First-principles data

LuMg₂SbO₆ in R3
functional: a calculation of effective masses (r²SCAN on HSE06's structure, without spin-orbit coupling)
⟨m_h*⟩: 4.91 m_e
m*_DOS,e: 0.42 m_e
m*_e along the lightest axis: 0.41 m_e
heaviest principal electron mass: 0.45 m_e
energy separation to the next conduction band at the CBM: 3.31 eV
density of states effective mass of holes m_dh: 12.28 m_e

Zr-first Sc₃Si₅/Si interface with 1/3 Ga in plane 1 and a doping concentration of 3 × 10²⁰ cm⁻³
functional: LDA
Schottky barrier height for electrons: -0.0152 eV
work per unit area to separate the interface into two free surfaces: 2.86 J/m2
depth of the electron chemical potential in the slab's own bands: 0.015 eV
log10 of the p-type contact resistance-area product: -8.55 Ω cm²